Co$_4$SbSc$_5$ in #123 by PBEsol -> computed VBM–CBM gap 0.00 eV
lead bromide iodide in #156 by HSE06 -> computed VBM–CBM gap 3.17 eV